We ran r²SCAN+rVV10 on As30Se11Te59 glass (remark: a learned potential made the glass; this method failed its lab check; its conductivities tend to be low) and found that its thermal conductivity (Allen-Feldman, 600 K) is 0.131 W/(m K). We ran r²SCAN+rVV10 on Ge29Se53Si18 glass (remark: a learned potential made the glass; this method failed its lab check; its conductivities tend to be low) and found that its thermal conductivity (Allen-Feldman, 600 K) is 0.174 W/(m K).